First-principles data

When RbPbMoF6 in Imma is calculated with r2SCAN+U, the per-atom electron population of the occupied Rb(4p) states is 6.0, the barycentre of the filled part of the Rb 4p band referenced to the valence band edge E$_{v}$ is -9.48 eV, the per-atom electron population of the occupied Pb(6s) states is 1.9, the barycentre of the filled part of the Pb 6s band referenced to the valence band edge E$_{v}$ is -5.85 eV, the per-atom electron population of the occupied Pb(6p) states is 0.7 and the barycentre of the filled part of the Pb 6p band referenced to the valence band edge E$_{v}$ is -4.59 eV.
We ran r2SCAN on DyMoB$_{4}$(100) surface in No. 55 (terminated by B (out of DyMoB), with B, DyMoB (out of DyMoB$_{2}$) and B beneath) (remark: 4f levels left out) and found that its tensile surface stress τ averaged over in-plane directions is 0.8 N/m.
When 1T-TiS$_{2}$ in No. 164 is calculated with r2SCAN+D3(BJ) (remark: doubtful: the gap is so narrow that the bands may be crossed or inverted), the computed electronic band gap is 0.1 eV. Measurements on it find an optical gap of 0.7 eV (C6 (CdI2 type), 298 K, near-stoichiometric, slightly Ti-rich).
We ran rVV10 on Nb3SeO8 in C2/m and found that its DOS near E$_{F}$ (about ±0.4 eV) is 0.616 states/eV per atom.
We ran r2SCAN on KCeCu$_{2}$P$_{2}$ in No. 164 and found that its dip position in the reflection spectrum is 470 nm and its reflectivity at the dip is 34 %.
When a Be$_{\mathrm{Sn}}$ center in Ta$_{3}$Sn in No. 223 (1 out of 8) is calculated with PBEsol, the DOS near E$_{F}$ (about ±0.4 eV) is 1.026 states/eV per atom.
When tetragonal HfSiO$_{4}$ (101) with a tetragonal Si$_{3}$Ge (112) [diamond structure (110)] overlayer is calculated with r2SCAN+rVV10, the separation work is 0.93 J/m^2, the minimum interfacial distance is 1.73 Å and the interface dipole is 1.17 eV.
When ZrRh$_{6}$Ga$_{5}$ in No. 65 is calculated with r2SCAN, the reflectivity at 450 nm is 48 %, the reflectivity at 550 nm is 47 %, the reflectivity at 633 nm is 47 % and the reflectivity at 650 nm is 47 %.
We ran HSE06 on Ca3Ge2As4 in P21/c and found that its ratio of electrical conductivity to relaxation time along the highest-conductivity axis at 600 K without doping is 6.3e-05 ×10¹⁸ per Ω m s, its ratio of electrical conductivity to relaxation time along the highest-conductivity axis at 900 K without doping is 0.0060 ×10¹⁸ per Ω m s, its relaxation-time-normalized conductivity at 600 K (undoped, second-highest principal value) is 3.1e-05 ×10¹⁸ per Ω m s, its relaxation-time-normalized conductivity at 900 K (undoped, second-highest principal value) is 0.0031 ×10¹⁸ per Ω m s, its undoped σ/τ along the least conducting axis at 600 K is 2.8e-05 ×10¹⁸ per Ω m s and its undoped σ/τ along the least conducting axis at 900 K is 0.0024 ×10¹⁸ per Ω m s.
When Rb$_{3}$(B$_{12}$H$_{12}$)At in No. 166 is calculated with r2SCAN shifted to the HSE06 gap, the n(E ⊥ c) at 589 nm is 1.82 and the refractive index along the c axis at 589 nm is 1.81.
We ran r2SCAN+rVV10 on La$_{6}$SnS$_{5}$ in No. 12 and found that its 11 component of the elastic stiffness tensor in Voigt notation is 130 GPa, its 12 component of the elastic stiffness tensor in Voigt notation is 41.4 GPa, its 13 component of the elastic stiffness tensor in Voigt notation is 59.5 GPa, its 22 component of the elastic stiffness tensor in Voigt notation is 131 GPa, its 23 component of the elastic stiffness tensor in Voigt notation is 59.3 GPa and its 33 component of the elastic stiffness tensor in Voigt notation is 112 GPa.
When Ca$_{2}$RuGa$_{6}$ in No. 164 is calculated with r2SCAN, the per-atom electron population of the occupied Ru(4d) states is 7.6, the E$_{F}$-referenced center of mass of the occupied Ru 4d partial DOS is -2.02 eV, the per-atom electron population of the occupied Ga(4s) states is 1.2, the E$_{F}$-referenced center of mass of the occupied Ga 4s partial DOS is -6.24 eV, the per-atom electron population of the occupied Ga(4p) states is 2.2 and the E$_{F}$-referenced center of mass of the occupied Ga 4p partial DOS is -3.24 eV.
When CAs$_{2}$O$_{5}$ in No. 1 is calculated with r2SCAN+rVV10, the 24 component of the elastic stiffness tensor in Voigt notation is 10.2 GPa, the 25 component of the elastic stiffness tensor in Voigt notation is 11.2 GPa, the 26 component of the elastic stiffness tensor in Voigt notation is 29.9 GPa, the 34 component of the elastic stiffness tensor in Voigt notation is 26.1 GPa, the 35 component of the elastic stiffness tensor in Voigt notation is 18.1 GPa and the 36 component of the elastic stiffness tensor in Voigt notation is 9.6 GPa.
We ran r2SCAN+rVV10 on Na2 Se4 U1 in Cmmm and found that its formation energy per atom is -1.2 eV per atom.
We ran r2SCAN+U on LaCr$_{2}$CmO$_{6}$ in No. 26 and found that its zz component of the La electric-field-gradient tensor in its principal axis system is -11.3 ×10²¹ V/m², its EFG asymmetry parameter η at the La site is 0.56, its magnitude of e²qQ/h at the La site is 56.1 MHz, its highest ν$_{NQR}$(La) is 11.6 MHz, its zz component of the Cr electric-field-gradient tensor in its principal axis system is 0.196 ×10²¹ V/m² and its EFG asymmetry parameter η at the Cr site is 0.29.
We ran rev-vdW-DF2 on a P$_{\mathrm{Cu}}$ center in Cu$_{3}$AsS$_{4}$ in No. 215 (1 out of 12) (remark: doubtful: it includes the strain energy of another functional's geometry) and found that its energy of substitution is 0.9 eV.
We ran r2SCAN+rVV10 with HSE06 band edges on trigonal AgScSe$_{2}$ (10$\bar{1}$0) covered by cubic Si (111) and found that its valence band offset ΔE$_{v}$ (positive if lower in the substrate) is 0.49 eV and its conduction band offset ΔE$_{c}$ (positive if lower in the substrate) is 0.26 eV.
When Fe$_{5}$Pt$_{3}$ in No. 65 is calculated with r2SCAN, the 11 component of the elastic stiffness tensor in Voigt notation is 259 GPa, the 12 component of the elastic stiffness tensor in Voigt notation is 184 GPa, the 13 component of the elastic stiffness tensor in Voigt notation is 160 GPa, the 22 component of the elastic stiffness tensor in Voigt notation is 226 GPa, the 23 component of the elastic stiffness tensor in Voigt notation is 193 GPa and the 33 component of the elastic stiffness tensor in Voigt notation is 247 GPa.
We ran r2SCAN on Sc$_{3}$Ir$_{2}$Sn$_{3}$ in No. 189 and found that its dip position in the reflection spectrum is 510 nm and its reflectivity at the dip is 48 %.
We ran r2SCAN on Sr$_{3}$P$_{2}$O$_{2}$S$_{6}$ in No. 164 and found that its electron eff. mass (ab plane) is 0.42 m_e and its effective mass of electrons along the crystallographic c axis is 1.2 m_e.
When YCu$_{2}$ZnGa in No. 44 is calculated with r2SCAN, the plasma frequency is 6.17 eV, the v$_{F}$,rms is 6.76 ×10⁵ m/s, the product of resistivity and mean free path is 9.20 ×10⁻¹⁶ Ω m², the minimum plasma frequency is 5.71 eV, the ω$_{p}$,max is 6.85 eV and the electrical resistivity times electron mean free path (ρ·λ) for transport along the best axis is 7.30 ×10⁻¹⁶ Ω m².
When C$_{2}$H$_{7}$NO$_{3}$S in No. 14 is calculated with r2SCAN+rVV10, the bulk/shear modulus ratio is 2.27, the longitudinal acoustic velocity is 4.49 km s⁻¹, the v$_{t}$ is 2.36 km s⁻¹, the average speed of sound is 2.64 km s⁻¹, the θ$_{Debye}$ is 391 K and the minimum lattice thermal conductivity is 1.3 W/m-K.
We ran r2SCAN on LiCdNp$_{2}$O$_{8}$ in No. 12 and found that its closest Np–O contact distance is 1.87 Å, its closest Li–O contact distance is 2.19 Å and its closest Cd–O contact distance is 2.20 Å.
When La$_{2}$FeRhSi$_{2}$ in No. 115 is calculated with r2SCAN, the per-atom electron population of the occupied Rh(4d) states is 8.3, the E$_{F}$-referenced center of mass of the occupied Rh 4d partial DOS is -3.06 eV, the per-atom electron population of the occupied Si(3p) states is 2.9 and the E$_{F}$-referenced center of mass of the occupied Si 3p partial DOS is -2.87 eV.